DFT-r2SCAN predicts that Th3OsPt2 (space group Pnma) (remark: with spin-orbit coupling) has an energy above competing phases of 36 meV/atom.